Calculated properties

[r2SCAN+rVV10] Bi3Sn3Sr2 (space group P-62m, #189): E above hull = 107 meV atom⁻¹, cohesive energy = 3.17 eV atom⁻¹, DOS(EF) = 0.37 per eV per atom, bare linear specific-heat coefficient γb = 7.04 mJ/(mol K²), volumetric mass density = 7.40 g/cc, SOC-corrected formation energy = -0.428 eV atom⁻¹
[r2SCAN] CaAu2 (space group P63/mmc): E above hull = 14 meV atom⁻¹, cohesive energy = 3.73 eV atom⁻¹, DOS(EF) = 0.32 per eV per atom, bare linear specific-heat coefficient γb = 2.28 mJ/(mol K²), volumetric mass density = 10.63 g/cc, SOC-corrected formation energy = -0.745 eV atom⁻¹
[r2SCAN] Ni2Co (space group C2/m, #12): E above hull = 24 meV atom⁻¹, cohesive energy = 4.67 eV atom⁻¹, DOS(EF) = 0.97 per eV per atom, bare linear specific-heat coefficient γb = 6.84 mJ/(mol K²), volumetric mass density = 9.24 g/cc
[r2SCAN] AlPdNiLa (space group P6_3mc, #186): E above hull = 85 meV atom⁻¹, cohesive energy = 4.74 eV atom⁻¹, DOS(EF) = 0.60 per eV per atom, bare linear specific-heat coefficient γb = 5.68 mJ/(mol K²), volumetric mass density = 6.96 g/cc
[r2SCAN] Pt6PdV (space group P4/mmm, #123): E above hull = 0.0 meV atom⁻¹, cohesive energy = 5.68 eV atom⁻¹, DOS(EF) = 1.07 per eV per atom, bare linear specific-heat coefficient γb = 20.24 mJ/(mol K²), volumetric mass density = 18.49 g/cc, SOC-corrected formation energy = -0.310 eV atom⁻¹
[r2SCAN+rVV10] Y3SbAs2 (space group Immm, #71): E above hull = 31 meV atom⁻¹, cohesive energy = 5.32 eV atom⁻¹, DOS(EF) = 0.10 per eV per atom, bare linear specific-heat coefficient γb = 1.38 mJ/(mol K²), volumetric mass density = 5.70 g/cc, SOC-corrected formation energy = -1.660 eV atom⁻¹
[r2SCAN+rVV10] BiAuSb (space group C2, #5): E above hull = 53 meV atom⁻¹, cohesive energy = 3.03 eV atom⁻¹, DOS(EF) = 0.32 per eV per atom, bare linear specific-heat coefficient γb = 2.25 mJ/(mol K²), volumetric mass density = 10.33 g/cc, SOC-corrected formation energy = 0.052 eV atom⁻¹
[r2SCAN] Ir2Co3Ca2B4 (space group Fmmm, #69): E above hull = 90 meV atom⁻¹, cohesive energy = 5.64 eV atom⁻¹, DOS(EF) = 0.50 per eV per atom, bare linear specific-heat coefficient γb = 13.0 mJ/(mol K²), volumetric mass density = 8.51 g/cc, SOC-corrected formation energy = -0.416 eV atom⁻¹
[r2SCAN] InTiSc2 (space group Ama2, #40): E above hull = 55 meV atom⁻¹, cohesive energy = 4.09 eV atom⁻¹, DOS(EF) = 0.72 per eV per atom, bare linear specific-heat coefficient γb = 6.80 mJ/(mol K²), volumetric mass density = 4.86 g/cc
[r2SCAN] Hf8C5 (space group R-3m, #166): E above hull = 26 meV atom⁻¹, cohesive energy = 7.71 eV atom⁻¹, DOS(EF) = 0.30 per eV per atom, bare linear specific-heat coefficient γb = 9.2 mJ/(mol K²), volumetric mass density = 12.48 g/cc, SOC-corrected formation energy = -0.870 eV atom⁻¹
[r2SCAN] AmGa4BaO8 (space group Imm2, #44): E above hull = 50 meV atom⁻¹, cohesive energy = 5.14 eV atom⁻¹, DOS(EF) = 0.24 per eV per atom, bare linear specific-heat coefficient γb = 8.0 mJ/(mol K²), volumetric mass density = 6.37 g/cc, SOC-corrected formation energy = -2.393 eV atom⁻¹
[r2SCAN] WBi14O24 (space group I4/m, #87): E above hull = 121 meV atom⁻¹, cohesive energy = 4.06 eV atom⁻¹, DOS(EF) = 0.21 per eV per atom, bare linear specific-heat coefficient γb = 19.5 mJ/(mol K²), volumetric mass density = 9.09 g/cc, SOC-corrected formation energy = -1.128 eV atom⁻¹
[r2SCAN] Ga2Ni6N (space group P4/mmm, #123): E above hull = 66 meV atom⁻¹, cohesive energy = 4.47 eV atom⁻¹, DOS(EF) = 0.75 per eV per atom, bare linear specific-heat coefficient γb = 15.93 mJ/(mol K²), volumetric mass density = 8.63 g/cc
[r2SCAN] Ir3Co2V4 (space group C2/m, #12): E above hull = 140 meV atom⁻¹, cohesive energy = 5.82 eV atom⁻¹, DOS(EF) = 0.81 per eV per atom, bare linear specific-heat coefficient γb = 17.10 mJ/(mol K²), volumetric mass density = 12.77 g/cc, SOC-corrected formation energy = -0.326 eV atom⁻¹
[r2SCAN+rVV10] GaPd2Ba2 (space group R-3m, #166): E above hull = 58 meV atom⁻¹, cohesive energy = 3.86 eV atom⁻¹, DOS(EF) = 0.57 per eV per atom, bare linear specific-heat coefficient γb = 6.75 mJ/(mol K²), volumetric mass density = 5.81 g/cc
[r2SCAN] YAm5N6 (space group C2/m): E above hull = 12 meV atom⁻¹, cohesive energy = 5.09 eV atom⁻¹, DOS(EF) = 0.82 per eV per atom, bare linear specific-heat coefficient γb = 23.3 mJ/(mol K²), volumetric mass density = 12.43 g/cc, SOC-corrected formation energy = -1.491 eV atom⁻¹
[r2SCAN+rVV10] MnYBr (space group P-3m1, #164): E above hull = 27 meV atom⁻¹, cohesive energy = 4.09 eV atom⁻¹, DOS(EF) = 0.29 per eV per atom, bare linear specific-heat coefficient γb = 2.04 mJ/(mol K²), volumetric mass density = 4.94 g/cc
[r2SCAN] Sc3ZnN2 (space group P6_3/mmc, #194): E above hull = 97 meV atom⁻¹, cohesive energy = 5.35 eV atom⁻¹, DOS(EF) = 0.50 per eV per atom, bare linear specific-heat coefficient γb = 7.08 mJ/(mol K²), volumetric mass density = 4.42 g/cc
[r2SCAN] ZrCu4Al (space group P6/mmm): E above hull = 113 meV atom⁻¹, cohesive energy = 4.32 eV atom⁻¹, DOS(EF) = 0.62 per eV per atom, bare linear specific-heat coefficient γb = 8.76 mJ/(mol K²), volumetric mass density = 7.28 g/cc
[r2SCAN] GaCu3Pd12 (space group P4/mmm, #123): E above hull = 27 meV atom⁻¹, cohesive energy = 4.14 eV atom⁻¹, DOS(EF) = 1.02 per eV per atom, bare linear specific-heat coefficient γb = 38.6 mJ/(mol K²), volumetric mass density = 11.19 g/cc
[r2SCAN] EuNaO2 (space group C2/c, #15): E above hull = 0.0 meV atom⁻¹, cohesive energy = 4.81 eV atom⁻¹, DOS(EF) = 0.06 per eV per atom, bare linear specific-heat coefficient γb = 0.52 mJ/(mol K²), volumetric mass density = 5.96 g/cc
[r2SCAN] Ir7Mg4P6 (space group Im-3m, #229): E above hull = 0.0 meV atom⁻¹, cohesive energy = 5.24 eV atom⁻¹, DOS(EF) = 0.24 per eV per atom, bare linear specific-heat coefficient γb = 9.4 mJ/(mol K²), volumetric mass density = 11.04 g/cc, SOC-corrected formation energy = -0.688 eV atom⁻¹
[r2SCAN+rVV10] Bi2SnAu3 (space group Cmcm, #63): E above hull = 0.0 meV atom⁻¹, cohesive energy = 3.38 eV atom⁻¹, DOS(EF) = 0.39 per eV per atom, bare linear specific-heat coefficient γb = 5.52 mJ/(mol K²), volumetric mass density = 12.81 g/cc, SOC-corrected formation energy = -0.027 eV atom⁻¹
[r2SCAN] Bi3Au11 (space group Immm, #71): E above hull = 70 meV atom⁻¹, cohesive energy = 3.11 eV atom⁻¹, DOS(EF) = 0.27 per eV per atom, bare linear specific-heat coefficient γb = 8.8 mJ/(mol K²), volumetric mass density = 16.05 g/cc, SOC-corrected formation energy = 0.102 eV atom⁻¹